AlAm₃O₅ [I4/mcm] | DFT-r2SCAN | closest Al–O contact distance: 1.76 Å | closest Am–O contact distance: 2.38 Å